Calculated properties

formula	symmetry	functional	result
Zr2TaC	R-3m	r2SCAN	shear modulus 65 GPa; Young's modulus 172 GPa
Ti2NiB2	P4/mbm	r2SCAN	shear modulus 164 GPa; Young's modulus 396 GPa
EuIr2P2	#154	r2SCAN	shear modulus 54.6 GPa; Young's modulus 146 GPa; Poisson ratio 0.34; density 10.9 g/cm³; hydrostatic bulk modulus 149 GPa; universal anisotropy index 0.61
hexagonal MnNiGe	P63/mmc	r2SCAN	shear modulus 66.7 GPa; Young's modulus 172 GPa; Poisson ratio 0.29; density 7.89 g/cm³; hydrostatic bulk modulus 134 GPa; universal anisotropy index 0.16
Sc2NiSi	#38	r2SCAN+rVV10	shear modulus 52 GPa; Young's modulus 134 GPa
Nb4MoMn	P4/mmm	r2SCAN	shear modulus 74 GPa; Young's modulus 197 GPa
Sr3RuO6	#148	r2SCAN	shear modulus 30.6 GPa; Young's modulus 83.1 GPa; Poisson ratio 0.36; density 4.85 g/cm³; hydrostatic bulk modulus 97.8 GPa; universal anisotropy index 0.52
GaAlP2	#115	r2SCAN	shear modulus 54 GPa; Young's modulus 136 GPa
CaHf(SO4)3	#161	r2SCAN	shear modulus 20.8 GPa; Young's modulus 57.2 GPa; Poisson ratio 0.37; density 3.09 g/cm³; hydrostatic bulk modulus 73.9 GPa; universal anisotropy index 8.5
AgZn2InS4	#121	r2SCAN	shear modulus 23 GPa; Young's modulus 63 GPa
Nb2VPt	P42/mmc	r2SCAN	shear modulus 98.7 GPa; Young's modulus 254 GPa; Poisson ratio 0.29; density 10.9 g/cm³; hydrostatic bulk modulus 201 GPa; universal anisotropy index 0.43
CuC2H4SI	#85	r2SCAN+rVV10	shear modulus 9 GPa; Young's modulus 23 GPa
SrAg2SnSe2S2	#5	r2SCAN+rVV10	shear modulus 14.6 GPa; Young's modulus 39.3 GPa; Poisson ratio 0.35; density 5.36 g/cm³; hydrostatic bulk modulus 39.9 GPa; universal anisotropy index 0.77
CsSF5	#11	r2SCAN	shear modulus 4.4 GPa; Young's modulus 11.8 GPa; Poisson ratio 0.34; density 3.30 g/cm³; hydrostatic bulk modulus 11.6 GPa; universal anisotropy index 2.7
Sc3IrCu2	#164	r2SCAN	shear modulus 47.8 GPa; Young's modulus 127 GPa; Poisson ratio 0.32; density 7.48 g/cm³; hydrostatic bulk modulus 119 GPa; universal anisotropy index 0.23
Hf4GaGe7	I-4m2	r2SCAN	shear modulus 81.3 GPa; Young's modulus 200 GPa; Poisson ratio 0.23; density 10.1 g/cm³; hydrostatic bulk modulus 120 GPa; universal anisotropy index 0.22
La2Pt2Sb	P4/mbm	r2SCAN	shear modulus 26.7 GPa; Young's modulus 73.0 GPa; Poisson ratio 0.37; density 10.6 g/cm³; hydrostatic bulk modulus 91.3 GPa; universal anisotropy index 0.13
Sc7Ni2Ga	P42/nmc	r2SCAN	shear modulus 36 GPa; Young's modulus 94 GPa
Rb3(CO3)F	#167	r2SCAN	shear modulus 12 GPa; Young's modulus 31 GPa
RuNbO4	#109	PBEsol	shear modulus 103 GPa; Young's modulus 272 GPa
Zr2Ta3Mo	R-3m	r2SCAN	shear modulus 51.0 GPa; Young's modulus 139 GPa; Poisson ratio 0.36; density 11.5 g/cm³; hydrostatic bulk modulus 167 GPa; universal anisotropy index 0.25
CuHg2AlSe4	I-4	r2SCAN+rVV10	shear modulus 20.0 GPa; Young's modulus 54.2 GPa; Poisson ratio 0.36; density 6.75 g/cm³; hydrostatic bulk modulus 62.7 GPa; universal anisotropy index 0.99
Tb3Pt2Ga9	#71	r2SCAN	shear modulus 60.7 GPa; Young's modulus 151 GPa; Poisson ratio 0.25; density 9.70 g/cm³; hydrostatic bulk modulus 98.9 GPa; universal anisotropy index 0.38
BaB4Se7	#31	r2SCAN	shear modulus 42.6 GPa; Young's modulus 102 GPa; Poisson ratio 0.20; density 5.10 g/cm³; hydrostatic bulk modulus 55.8 GPa; universal anisotropy index 0.17